Computed values

Task: estimate the r²SCAN result for LiY2AlO (space group P4/mmm).
Answer: net moment 0.00 μB/formula unit

Q: What does r²SCAN give for CuSbTe (space group Pmn2_1, no. 31)?
A: The magnetic moment per formula unit is 0.00 μB.

Task: estimate the r2SCAN+rVV10 result for Mn3ZrS5 (space group P2/c).
Answer: net magnetic moment per f.u. 0.00 μ_B

Q: What does vdW-DF-cx give for MgHf2N2 (space group P-3m1)?
A: The total magnetic moment per formula unit is 0.00 μB.

Q: What does rMS-RPBEl give for B20-type MnGe (remark: other calculations of this phase find no net moment)?
A: The magnetic moment is 2.05 μB per formula unit.

Q: What does LDA give for MgScCo2Ni2 intermetallic (space group Imm2, no. 44) (remark: another spin order may be lower)?
A: The total spin moment is 2.11 μB/formula unit.

Q: What does r²SCAN give for MgTi2Rh3 intermetallic (space group P4/mmm, no. 123)?
A: The total magnetic moment is 0.00 μB/formula unit.

Task: estimate the r2SCAN+rVV10 result for Sr2(CN2)F2 (space group P-3m1, no. 164).
Answer: total magnetic moment 0.00 μB/formula unit

Task: estimate the r²SCAN result for FePd2Pt intermetallic (space group P4/mmm, no. 123).
Answer: magnetic moment 4.59 μB/formula unit

Q: What does r2SCAN+rVV10 give for the cesium aluminum selenide CsAlSe2 (space group C2/c, no. 15)?
A: The magnetic moment per formula unit is 0.00 μB.

Task: estimate the GGA-PBEsol result for CsGdSeS (space group P2/m, no. 10) (remark: another spin order may be lower).
Answer: total magnetic moment 7.0 μB per formula unit

Task: estimate the r2SCAN+U result for NaLi2CeBr6 (space group R3).
Answer: total magnetic moment per formula unit 1.0 μB

Q: What does r2SCAN+rVV10 give for CuSc15Ge8Se32 (space group C2/m, no. 12)?
A: The total spin moment is 0.00 μB/formula unit.

Q: What does r2SCAN+rVV10 give for Li2GaAl3O4N2 (space group Pmc21)?
A: The net magnetic moment per f.u. is 0.00 μ_B.

Task: estimate the r²SCAN result for the titanium cobalt germanide TiCoGe (space group P-62m, no. 189).
Answer: magnetic moment per formula unit 0.47 μB

Q: What does GGA-PBE give for 9R-BaRuO3 (space group R-3m, no. 166)?
A: The magnetic moment per formula unit is 0.02 μB.